Calculations on monoclinic Cl8Ga2PbZr (No. 10) with r2SCAN+rVV10 yield a formation enthalpy of -1.48 eV/atom. With r2SCAN0, we obtain for trigonal CsHf2O6Y (No. 162) a formation enthalpy of -3.45 eV/atom. With HSE, we obtain for Ba4Sn2As5 (P2/m) (remark: doubtful: it includes the strain energy of another functional's geometry) a formation enthalpy of -0.78 eV/atom. Calculations on orthorhombic CoGeRu3Si2Zr2 (No. 38) with PET-OMat-S (machine-learned potential) yield a formation enthalpy of -0.61 eV/atom. Calculations on Zr3TiNb3N8 (R-3m) with r²SCAN yield a formation enthalpy of -1.58 eV/atom. With r²SCAN, we obtain for monoclinic ordered Sn0.5Ge0.25Si0.25O2 (No. 10) a formation enthalpy of -2.01 eV/atom. With r2SCAN+rVV10, we obtain for tetragonal GaRuSb3Y (No. 129) (spin polarization neglected) a formation enthalpy of -0.54 eV/atom. Calculations on ZnAl2GeO6 (P-3m1) with DFT-LDA (remark: doubtful: it includes the strain energy of another functional's geometry) yield a formation enthalpy of -2.50 eV/atom. With r2SCAN+U, we obtain for monoclinic La2LiO6W (No. 14) a formation enthalpy of -3.09 eV/atom. With r²SCAN, we obtain for half-Heusler BiPtSc a formation enthalpy of -1.06 eV/atom. Calculations on FrHBrCl (Pm) with r2SCAN+rVV10 yield a formation enthalpy of -1.29 eV/atom. With BEEF-vdW, we obtain for hexagonal Nb3SnTe6 (No. 182) a formation enthalpy of -0.37 eV/atom. Calculations on tetragonal CuTi2W (No. 123) with PET-OMAD-S (machine-learned potential) yield a formation enthalpy of -0.07 eV/atom. Calculations on trigonal AsS2 (No. 164) with RPA@r2SCAN (remark: doubtful: it includes the strain energy of another functional's geometry) yield a formation enthalpy of -0.05 eV/atom. Calculations on CuGa2AsTe2 (Cm) with r2SCAN+rVV10 yield a formation enthalpy of -0.32 eV/atom. With HSE, we obtain for B19 MoRh (remark: doubtful: it includes the strain energy of another functional's geometry) a formation enthalpy of -0.22 eV/atom. With GGA-PBEsol, we obtain for tetragonal Ba2F2PSbZn2 (No. 99) a formation enthalpy of -1.85 eV/atom. With r²SCAN, we obtain for hexagonal GaIn2La6 (No. 189) a formation enthalpy of -0.49 eV/atom. With HSE06+D3, we obtain for Sr19In2Sn19O40 (P1) a formation enthalpy of -2.05 eV/atom. Calculations on monoclinic Na6O8V (No. 11) with HSE yield a formation enthalpy of -1.56 eV/atom. With PET-OMat-S (machine-learned potential), we obtain for tetragonal As3AuTi2 (No. 115) a formation enthalpy of -0.49 eV/atom. Calculations on monoclinic Ge2K3PaTe6 (No. 12) with r2SCAN+rVV10 yield a formation enthalpy of -0.83 eV/atom. With GGA-PBEsol, we obtain for a free-standing 2D crystal of PbSe2Zn (remark: doubtful: it includes the strain energy of another functional's geometry) a formation enthalpy of -0.34 eV/atom. With r²SCAN, we obtain for triclinic N8Zr7 (No. 2) a formation enthalpy of -1.89 eV/atom. Calculations on rhombohedral In4Ir2Zn (No. 166) with r²SCAN yield a formation enthalpy of -0.22 eV/atom. Calculations on monoclinic Cl6PuTiTl (No. 15) with r2SCAN+U+rVV10 yield a formation enthalpy of -1.92 eV/atom. With r2SCAN+rVV10, we obtain for K3SbBr6 (P21/c) a formation enthalpy of -1.47 eV/atom. Calculations on monoclinic CoGe2Ti2 (No. 12) with r²SCAN yield a formation enthalpy of -0.54 eV/atom. Calculations on orthorhombic As2BaZn2 with DFT-LDA yield a formation enthalpy of -0.71 eV/atom. Calculations on orthorhombic In4Rh2SrY (No. 38) with r²SCAN yield a formation enthalpy of -0.65 eV/atom. With r²SCAN, we obtain for rhombohedral B2O6RhY (No. 148) a formation enthalpy of -2.54 eV/atom. With r²SCAN, we obtain for NaCu7Ti2Se8 (P-4m2) a formation enthalpy of -0.68 eV/atom.